1. α-SrSiO3 (space group C2/c): MS2 volume of the conventional unit cell (Z = 12) 893.4 Å³, volume per atom 14.89 Å³
2. rhombohedral CuRu<sub>3</sub>Y<sub>2</sub> (space group #166): DFT-LDA cell volume (hexagonal axes, Z = 3) 295.7 Å³
3. orthorhombic WO<sub>3</sub> (space group #60): CHGNet 0.3.0 (machine-learned potential) cell volume V 463.7 Å³, number of atoms in the cell 32
4. orthorhombic InS (space group #58): PET-MAD-S 1.6+D3(BJ) (machine-learned potential) conventional cell volume 190.9 Å³, number of formula units Z 4, volume per atom 23.86 Å³
5. hexagonal ScBC (space group #194): r²SCAN+rVV10 unit-cell volume 53.34 Å³, number of formula units Z 2
6. Ba2CuO2I (space group I4/mmm): r²SCAN+rVV10 cell volume V (Z = 2) 280.2 Å³, volume per atom 23.35 Å³
7. CsNa2CuO2 (space group I4/mmm): r2SCAN meta-GGA cell volume (Z = 2) 211.8 Å³
8. tetragonal SbCOI<sub>3</sub> (space group #99): r²SCAN+D4 volume of the unit cell (Z = 1) 225.9 Å³
9. rhombohedral MgRbN<sub>3</sub>O<sub>6</sub> (space group #146): PBEsol+D3 volume of the unit cell (hexagonal axes) 401.7 Å³, number of atoms in the cell 33
10. MgZr2Cu2 (space group P4/mbm): r2SCAN meta-GGA unit cell volume 180.6 Å³, number of formula units Z 2
11. M'-LuTaO4 (space group P2/c): PET-OMAD-S (machine-learned potential) volume of the conventional unit cell (12 atoms) 149.6 Å³
12. monoclinic SnNa<sub>2</sub>TeO<sub>6</sub> (space group #14): r2SCAN meta-GGA volume of the unit cell (Z = 2) 228.2 Å³
13. tetragonal AcAlCaO<sub>4</sub> (space group #107): r2SCAN meta-GGA unit cell volume 178.8 Å³, number of atoms in the cell 14
14. tetragonal CuSr (space group #139): DFT (PBEsol) conventional cell volume 499.1 Å³, number of formula units Z 8, volume per atom 31.19 Å³
15. orthorhombic Ga<sub>2</sub>ZnGeN<sub>4</sub> (space group #31): r²SCAN+rVV10 unit-cell volume 180.5 Å³, number of formula units Z 2
16. γ-InSe (space group #160): PBE+D3(BJ) unit cell volume (hexagonal axes, 12 atoms) 351.9 Å³, volume per atom 29.33 Å³
17. orthorhombic InLuO<sub>3</sub> (space group #73): r2SCAN meta-GGA unit cell volume 1083 Å³, number of atoms in the cell 80
18. tetragonal BeFeSi (space group #107): r2SCAN meta-GGA unit-cell volume 57.18 Å³, number of formula units Z 2
19. Sc3GeN (space group P4/mbm): r2SCAN meta-GGA volume of the unit cell 164.8 Å³, number of formula units Z 2
20. NbSTe (space group Imma): r2SCAN meta-GGA cell volume V 278.5 Å³, number of formula units Z 4, volume per atom 23.21 Å³
21. tetragonal Ni<sub>2</sub>PtHf (space group #123): DFT-LDA volume of the conventional unit cell (Z = 1) 53.02 Å³
22. Sn5MgO6 (space group P4mm): PET-MAD-S 1.6+D3(BJ) (machine-learned potential) unit cell volume 212.1 Å³, number of formula units Z 1
23. cubic MoBeO<sub>4</sub> (space group #216): r2SCAN meta-GGA conventional cell volume (Z = 4) 473.8 Å³, volume per atom 19.74 Å³
24. t-Na<sub>3</sub>SbS<sub>4</sub>: r2SCAN meta-GGA cell volume 373.1 Å³, number of formula units Z 2
25. LiFeAsO4 (space group C2221): r²SCAN+U unit-cell volume 374.9 Å³, number of formula units Z 4
26. trigonal W<sub>3</sub>V<sub>2</sub>TaC<sub>3</sub> (space group #156): rSCAN unit cell volume (9 atoms) 108.8 Å³
27. trigonal Al<sub>3</sub>YLa<sub>2</sub>O<sub>9</sub> (space group #164): DFT (PBE) cell volume V 162.1 Å³, number of atoms in the cell 15
28. tetragonal GaAgBe<sub>2</sub>Se<sub>4</sub> (space group #121): r2SCAN meta-GGA unit cell volume 332.7 Å³, number of formula units Z 2
29. tetragonal ordered Mg<sub>0.5</sub>Zn<sub>0.5</sub>Se (space group #115): r²SCAN+rVV10 unit cell volume (4 atoms) 93.24 Å³, volume per atom 23.31 Å³
30. monoclinic Si<sub>2</sub>GeS<sub>6</sub> (space group #5): PET-OMAD-S+D3(BJ) (machine-learned potential) volume of the unit cell 366.8 Å³, number of formula units Z 2
31. orthorhombic AuPt<sub>3</sub>Zr<sub>2</sub>Hf<sub>2</sub> (space group #25): PET-MAD-S 1.6 (machine-learned potential) unit cell volume (8 atoms) 153.9 Å³, volume per atom 19.24 Å³
32. hexagonal Lu<sub>2</sub>O<sub>2</sub>S (space group #194): r2SCAN meta-GGA unit cell volume (Z = 2) 154.0 Å³